FeSiP₃O₁₁ (space group R3̄c) was studied in r2SCAN+U, where its rms vibrational amplitude of iron along a single axis at T = 0 K equals 0.040 Å, its rms vibrational amplitude of silicon along a single axis at T = 0 K equals 0.042 Å, its rms vibrational amplitude of phosphorus along a single axis at T = 0 K equals 0.041 Å and its rms vibrational amplitude of oxygen along a single axis at T = 0 K equals 0.059 Å.
Within DFT (r2SCAN), TlSCN (space group Pbcm) is found to have an rms vibrational amplitude of thallium along a single axis at T = 0 K of 0.051 Å, an rms vibrational amplitude of carbon along a single axis at T = 0 K of 0.077 Å, an rms vibrational amplitude of nitrogen along a single axis at T = 0 K of 0.095 Å and an rms vibrational amplitude of sulfur along a single axis at T = 0 K of 0.071 Å.
CaAgScS3 (space group P21/m) was studied in DFT (r2SCAN), where its rms vibrational amplitude of silver along a single axis at T = 0 K equals 0.054 Å, its rms vibrational amplitude of calcium along a single axis at T = 0 K equals 0.057 Å, its rms vibrational amplitude of scandium along a single axis at T = 0 K equals 0.049 Å and its rms vibrational amplitude of sulfur along a single axis at T = 0 K equals 0.054 Å.
In₂PdCa (space group Cmcm) was studied in DFT (r2SCAN), where its rms vibrational amplitude of calcium along a single axis at T = 0 K equals 0.056 Å, its rms vibrational amplitude of palladium along a single axis at T = 0 K equals 0.041 Å and its rms vibrational amplitude of indium along a single axis at T = 0 K equals 0.040 Å.
α-Ta₂SrO₆ was studied in DFT (r2SCAN), where its rms vibrational amplitude of strontium along a single axis at T = 0 K equals 0.040 Å, its rms vibrational amplitude of tantalum along a single axis at T = 0 K equals 0.027 Å and its rms vibrational amplitude of oxygen along a single axis at T = 0 K equals 0.055 Å.
Within DFT (r2SCAN), tetragonal FeSi₂ is found to have an rms vibrational amplitude of iron along a single axis at T = 0 K of 0.037 Å and an rms vibrational amplitude of silicon along a single axis at T = 0 K of 0.045 Å.
Ba₂SiTe₂Se₂ (space group P2₁/m) was studied in r2SCAN+rVV10, where its rms vibrational amplitude of barium along a single axis at T = 0 K equals 0.043 Å, its rms vibrational amplitude of silicon along a single axis at T = 0 K equals 0.050 Å, its rms vibrational amplitude of tellurium along a single axis at T = 0 K equals 0.045 Å and its rms vibrational amplitude of selenium along a single axis at T = 0 K equals 0.046 Å.
Ba3Y2F12 (space group P4/mbm) was studied in DFT (r2SCAN), where its rms vibrational amplitude of barium along a single axis at T = 0 K equals 0.039 Å, its rms vibrational amplitude of yttrium along a single axis at T = 0 K equals 0.039 Å and its rms vibrational amplitude of fluorine along a single axis at T = 0 K equals 0.067 Å.
Within r2SCAN+U, WSrF₆ (space group P1̄) is found to have an rms vibrational amplitude of strontium along a single axis at T = 0 K of 0.043 Å, an rms vibrational amplitude of tungsten along a single axis at T = 0 K of 0.033 Å and an rms vibrational amplitude of fluorine along a single axis at T = 0 K of 0.069 Å.
Bi₂W₃O₁₆Te₂ (space group C2/c) was studied in DFT (r2SCAN), where its rms vibrational amplitude of bismuth along a single axis at T = 0 K equals 0.033 Å, its rms vibrational amplitude of tungsten along a single axis at T = 0 K equals 0.028 Å, its rms vibrational amplitude of tellurium along a single axis at T = 0 K equals 0.035 Å and its rms vibrational amplitude of oxygen along a single axis at T = 0 K equals 0.060 Å.
Within DFT (r2SCAN), Ba3In2O5Se (space group P4/mmm) is found to have an rms vibrational amplitude of barium along a single axis at T = 0 K of 0.040 Å, an rms vibrational amplitude of indium along a single axis at T = 0 K of 0.033 Å, an rms vibrational amplitude of oxygen along a single axis at T = 0 K of 0.070 Å and an rms vibrational amplitude of selenium along a single axis at T = 0 K of 0.050 Å.
Within DFT (r2SCAN), hexagonal Ga2S3 (space group P61) is found to have an rms vibrational amplitude of gallium along a single axis at T = 0 K of 0.044 Å and an rms vibrational amplitude of sulfur along a single axis at T = 0 K of 0.053 Å.
W₂Zn₂SrBa₃O₁₂ (space group R3m) was studied in DFT (r2SCAN), where its rms vibrational amplitude of barium along a single axis at T = 0 K equals 0.035 Å, its rms vibrational amplitude of strontium along a single axis at T = 0 K equals 0.048 Å, its rms vibrational amplitude of zinc along a single axis at T = 0 K equals 0.042 Å, its rms vibrational amplitude of tungsten along a single axis at T = 0 K equals 0.026 Å and its rms vibrational amplitude of oxygen along a single axis at T = 0 K equals 0.060 Å.
Co2B (space group I4/mcm) was studied in DFT (r2SCAN), where its rms vibrational amplitude of cobalt along a single axis at T = 0 K equals 0.037 Å and its rms vibrational amplitude of boron along a single axis at T = 0 K equals 0.061 Å.
Within DFT (r2SCAN), TmN (space group Fm-3m) is found to have an rms vibrational amplitude of thulium along a single axis at T = 0 K of 0.028 Å and an rms vibrational amplitude of nitrogen along a single axis at T = 0 K of 0.054 Å.
Within DFT (r2SCAN), Mg6Cu16Si7 (space group Fm-3m) is found to have an rms vibrational amplitude of magnesium along a single axis at T = 0 K of 0.060 Å, an rms vibrational amplitude of copper along a single axis at T = 0 K of 0.044 Å and an rms vibrational amplitude of silicon along a single axis at T = 0 K of 0.049 Å.
Within DFT (r2SCAN), omeiite (OsAs₂) is found to have an rms vibrational amplitude of osmium along a single axis at T = 0 K of 0.025 Å and an rms vibrational amplitude of arsenic along a single axis at T = 0 K of 0.034 Å.
Within DFT (r2SCAN), Ga₂GeO₅ (space group Cmcm) is found to have an rms vibrational amplitude of gallium along a single axis at T = 0 K of 0.037 Å, an rms vibrational amplitude of germanium along a single axis at T = 0 K of 0.033 Å and an rms vibrational amplitude of oxygen along a single axis at T = 0 K of 0.055 Å.
Within DFT (r2SCAN), CeRb₂O₃ (space group C2/m) is found to have an rms vibrational amplitude of rubidium along a single axis at T = 0 K of 0.052 Å, an rms vibrational amplitude of cerium along a single axis at T = 0 K of 0.033 Å and an rms vibrational amplitude of oxygen along a single axis at T = 0 K of 0.064 Å.
Within DFT (r2SCAN), Ta₂ZnBa₃O₉ (space group P3̄m1) is found to have an rms vibrational amplitude of barium along a single axis at T = 0 K of 0.035 Å, an rms vibrational amplitude of zinc along a single axis at T = 0 K of 0.043 Å, an rms vibrational amplitude of tantalum along a single axis at T = 0 K of 0.026 Å and an rms vibrational amplitude of oxygen along a single axis at T = 0 K of 0.058 Å.